First-principles data

Rh2Pt7 (P-31m, no. 162), (10-10) facet, 12.4 Å film by HSE (remark: doubtful: it includes the strain energy of another functional's geometry) => surface energy 2.1 J/m^2
MgMnSe2 (P4/mmm, no. 123), at 2.5 GPa by GGA-PBEsol (remark: not the ground state) => atomic volume 19 A^3/atom
Ba2CuWO6 (I4/mmm), at 600 K by r²SCAN => κL along a 3.0 W/(m·K), κL,b 3.0 W/(m·K), lattice thermal conductivity along the c axis 1.8 W/(m·K)
V2WCr (Immm) by GGA-PBEsol => atomic volume 13 A^3/atom
Ba2GaSnAs (P-1, no. 2), neutral missing tin atom, 30-atom cell by LC-ωPBE (remark: doubtful) => computed largest gap near EF 3.852 eV, computed electronic gap between occupied and empty levels 3.852 eV
magnesium oxide (MgO) (Fm-3m, no. 225), pair made of a missing oxygen atom and hydrogen at an interstitial site by HSE => net magnetic moment of the defect with charge +3 0 μB
TlTi2Cl8 (P-1, no. 2) by HSE => magnitude of the largest Ti magnetic moment within atomic spheres 0.73 μB
Sr2ZnGeN (P2_1/m, no. 11) by r²SCAN => plasma frequency 2.46 eV, RMS Fermi velocity 3.76 ×10⁵ m/s, resistivity–mean free path product (ρλ) 39.3 ×10⁻¹⁶ Ω m², smallest principal plasma frequency 0.79 eV, largest principal value of ωp 4.10 eV, ρλ product along the best axis 16.1 ×10⁻¹⁶ Ω m²
Mo3Rh6Pt (P2_1/m, no. 11) by r²SCAN => plasma frequency 3.00 eV, RMS Fermi velocity 2.41 ×10⁵ m/s, resistivity–mean free path product (ρλ) 15.0 ×10⁻¹⁶ Ω m², smallest principal plasma frequency 2.40 eV, largest principal value of ωp 3.52 eV, ρλ product along the best axis 11.1 ×10⁻¹⁶ Ω m²
C11H15N5O3S (P21) by r²SCAN => r2SCAN band gap without spin-orbit coupling 3.39 eV
Y6ZnIn (I4/mmm) by r²SCAN => density of electronic states at εF 0.51 per eV per atom
defect chalcopyrite zinc indium selenide, at 600 K by r2SCAN+rVV10 => 100 × F_cubic/F_harmonic at classical thermal displacements 27, Γ_4ph as a percentage of Γ_total for heat-carrying phonons 18, Wigner coherence term as a percentage of total κL 5
rhombohedral samarium oxyfluoride, native samarium interstitial, in the growth that favours it most by r2SCAN with HSE06 band edges => formation energy at the VBM for charge state +3 -8.02 eV, formation energy at the VBM for charge state +2 -4.29 eV, formation energy at the VBM for charge state 0 4.78 eV, formation energy at the VBM for charge state -1 10.13 eV
melt-quenched amorphous Si0.47Al0.3Y0.23O1.42N0.21 by HSE (remark: a learned potential made the glass) => computed band gap including tail states 4.843 eV
Ca2ScRuO6 (C2/m, no. 12) by HSE => ρ 4.492 g/cm3, mean nearest-neighbor separation 2.028 Å, a-axis length 9.487 Å, b-axis lattice constant 5.538 Å, c lattice constant 5.534 Å, cell angle beta (conventional cell) 125.0 degrees
SnPtS2Se2 (P3m1, no. 156) by optB88-vdW => computed lowest direct bandgap 1.087 eV